Within SevenNet-l3i5 (machine-learned potential), NbWGe4 (C2/m) is found to have a unit-cell volume of 190.7 Å³, a number of atoms in the cell of 12 and a volume per atom of 15.89 Å³.
Within PBE, GeTi2O6 (C222) is found to have a unit-cell volume of 348.5 Å³ and a number of atoms in the cell of 18.
Within r²SCAN, L12 YPd3 (Pm-3m) is found to have a unit-cell volume of 68.68 Å³ and a number of formula units Z of 1.
B1 NbC was studied in r²SCAN, where its unit-cell volume equals 90.03 Å³ and its number of formula units Z equals 4.
Within r²SCAN+D3, scheelite-type PbWO4 (I4_1/a) (remark: D3 may have made this false) is found to have a unit-cell volume (24 atoms) of 356.6 Å³.
Within PBE, face-centered cubic Au is found to have a unit-cell volume (4 atoms) of 71.73 Å³ and a volume per atom of 17.93 Å³.
Within PBEsol, Al2InGaO6 (P-3m1) is found to have a unit-cell volume of 102.6 Å³, a number of formula units Z of 1 and a volume per atom of 10.26 Å³.
Within Hartree-Fock, RbIrF6 (R-3m) is found to have a unit-cell volume (hexagonal axes, 24 atoms) of 446.7 Å³ and a volume per atom of 18.61 Å³.